When NdCo2B2 (P21/c) is calculated with DFT (r2SCAN), the net moment without 4f moments is 0.00 μB per formula unit.
We ran DFT (r2SCAN) on Dy2Co7B3 (P6/mmm) and found that its net moment without 4f moments is 5.65 μB per formula unit and its magnetisation without 4f moments is 0.48 T.
When Rb$_2$HoPuTe$_4$ (No. 10) is calculated with r²SCAN+rVV10, the net moment without 4f moments is 0.00 μB per formula unit.
When Pr2Br5 (P21/m) is calculated with r²SCAN+rVV10, the net moment without 4f moments is 0.00 μB per formula unit.
When DyCoSn (No. 62) is calculated with DFT (r2SCAN), the net moment without 4f moments is 0.00 μB per formula unit.
We ran r²SCAN+U on SmMn7O12 (Im-3) (remark: 4f levels left out) and found that its net moment without 4f moments is 28.00 μB per formula unit, its magnetisation without 4f moments is 1.58 T and its spin polarisation at Fermi level percent without 4f moments is 100.